* tetragonal yttrium oxide fluoride in P4/nmm, nitrogen substitutional on oxygen ($\mathrm{N_{O}}$): r2SCAN with HSE06 band edges number of unpaired spins in charge state +3 2, number of unpaired spins in charge state +2 1, number of unpaired spins in charge state +1 0.00, number of unpaired spins in charge state 0 1, number of unpaired spins in charge state -1 0.00
* AlBN$_2$ in R3m: PET-OMAD-S (machine-learned potential) formation energy -1.06 eV/atom
* BaLa4Cu4FeO13 in P4/m: r²SCAN maximum on-site magnetic moment 3.67 μB, saturation magnetization 0.00 T, Fermi-level spin polarization magnitude 0.00 %, lowest energy among non-FM spin configurations, referenced to FM -99 meV per magnetic atom
* indium titanate in Cmcm: r2SCAN shifted to the HSE06 gap RI (long-wavelength limit) 2.03, optical permittivity ε$_{opt}$ 4.11, index of refraction n for 589 nm light 2.09, Δn (long-wavelength limit) 0.054, optical anisotropy Δn (589 nm) 0.059, Abbe no. 24
* CeMgNa$_2$Se$_4$ in P2/m: r2SCAN+rVV10 convex hull distance ΔE$_{hull}$ 16 meV per atom, energy of cohesion 4.00 eV/atom, density ρ 4.47 g/cm^3
* PdSeTe in P2$_1$/c, uniaxial strain ε = -0.8% along [010]: HSE density of states within about 0.4 eV of the Fermi energy 0.382 states/eV per atom
* AlHgNaCl₄ in P2₁/m, No. 11: r2SCAN+rVV10 shifted to the HSE06 gap absorption threshold for vertical transitions at α = 1 μm⁻¹ 4.37 eV, theoretical excess of the optical onset over the energy gap 0.30 eV, absorption threshold for vertical transitions at α = 10 μm⁻¹ 4.52 eV, direct contribution to the absorption coefficient at 589 nm 0.00 per μm, ideal PCE at 0.5 μm absorber thickness (direct transitions only) 0.0 %
* low quartz (silicon(IV) oxide), defect pair of a fluorine interstitial defect and a nitrogen substitutional on oxygen ($\mathrm{F_{i}}$–$\mathrm{N_{O}}$): PBE0 (remark: N_O–F_i can rearrange into a lower defect) ε(+/0) − E$_v$ 2.08 eV, ε(0/-) − E$_v$ 4.91 eV, ε(-/2-) − E$_v$ 5.45 eV